Calculated properties

Within r2SCAN+rVV10, a film of orthorhombic BaZnOS(010) on orthorhombic BaTiO$_3$(100) is found to have an interfacial work of separation of 0.62 J m-2, a shortest nearest-neighbor distance across the interface of 2.60 Å and an interface dipole potential step ΔV of -0.38 eV.